Simulation summary

crystal & symmetry & system & observed & theory & result \\
\hline
MgScAl3SiN6 & P21 & - & - & r²SCAN, for one domain at 0 K & size of the longitudinal piezoelectric coefficient d along c 0.0 pC/N \\
tetragonal Li7AsF4 & I4/mmm, No. 139 & - & - & DFT-HSE06 & theoretical band gap 2.48 eV \\
tetragonal ReMn6Ir6 & I4/mmm, No. 139 & double counting: fixed, kelvin: 600 & - & PBEsol+DMFT at 600 K with a fixed double counting, paramagnetic & paramagnet's gap by DMFT 0.0 eV; paramagnet's largest lasting local moment along one axis by DMFT 3.4 μB; largest instantaneous local moment along one axis by DMFT 3.61 μB \\
sanmartinite (zinc tungstate) & - & - & - & the Bethe-Salpeter equation (on r²SCAN's bands) & binding energy of the lowest singlet exciton by the Bethe-Salpeter equation 0.498 eV; height of the first bright exciton above the lowest singlet 0.000 meV; total oscillator strength of the first bright exciton 0.51 per nm³; best-polarised oscillator strength of the first bright exciton 1.5 per nm³; height of the lowest singlet exciton above the lowest triplet 177.7 meV \\
CrB-type calcium monosilicide & - & +0.8% biaxial strain in the (001) plane & - & PBE+D3 & theoretical band gap 0.00 eV \\
monoclinic AgPb2YSe4 & C2/m, No. 12 & - & - & r²SCAN+rVV10 & density 7.26 g/cm³; cohesive energy 4.08 eV/atom \\
CdCl2-type cadmium bromide & - & +1.5% uniaxial strain along [11-20] & unstrained CdBr2 (R-3m): band gap = 4.47 eV & r²SCAN+D3(BJ) & theoretical smallest direct gap 3.516 eV \\
orthorhombic Ac3GaN & Pnma, No. 62 & - & - & DFT-r2SCAN & density 8.63 g/cm³; cohesive energy 4.42 eV/atom; states at Fermi level 0.728 per eV per atom \\
Zn(CN)2 & P-43m & - & Zn(CN)2 (phase not stated): formation enthalpy = 22.9 kcal/mol (single crystal, 298.15 K) & DFT-r2SCAN & formation energy 0.17 eV/atom \\
hexagonal Tl3BO3 (thallium(I) orthoborate) & P6_3/m, No. 176 & - & - & DFT-HSE06 & theoretical least direct gap 2.22 eV \\
tetragonal ThCO4 & I4_1/amd, No. 141 & - & - & r²SCAN, from the elastic constants & longitudinal sound speed of a polycrystal 5.74 km/s; shear sound speed of a polycrystal 2.64 km/s; Debye temperature from the elastic constants 363 K \\
tetragonal VSiAs & I4mm, No. 107 & - & - & DFT-r2SCAN & net magnetic moment 0.00 μB/atom \\
tetragonal LaCu2Si2 & I4/mmm, No. 139 & - & - & DFT-PBEsol & density of states within about 0.2 eV of the Fermi level 0.280 states/eV per atom; Drude plasma energy (mean over directions) 4.937 eV; Drude plasma energy (in the basal plane) 4.946 eV; Drude plasma energy (along c) 4.919 eV; resistivity times mean free path, ρλ (mean over directions) 15.36 10⁻¹⁶ Ω m²; resistivity times mean free path, ρλ (in the basal plane) 15.88 10⁻¹⁶ Ω m² \\
orthorhombic B3P2N & Imm2, No. 44 & - & - & PET-OMAD-S (machine-learned potential) & formation energy -0.44 eV/atom \\
cubic NaSn & I2_13, No. 199 & - & - & DFT-r2SCAN & theoretical least direct gap 0.88 eV \\
cubic VIrSb & F-43m, No. 216 & - & - & DFT-r2SCAN & largest atomic moment 1.52 μB; magnetisation 0.00 T; size of the spin polarisation at Fermi level 0.0 %; lead of parallel spins over the best other order -41.7 meV per magnetic atom \\